Compound	Symmetry	Method	Result
NbLaCa2O6	R3	r2SCAN+rVV10	volume of the unit cell (hexagonal axes, 30 atoms) 427.2 Å³
GaNaO2	I-42d	r2SCAN	volume of the conventional unit cell (16 atoms) 205.9 Å³
YKO2	P63/mmc	PBEsol	cell volume V (Z = 2) 125.5 Å³
Er4Mn3Ga8Ge8	P4/mmm	PBE	unit-cell volume (Z = 1) 409.2 Å³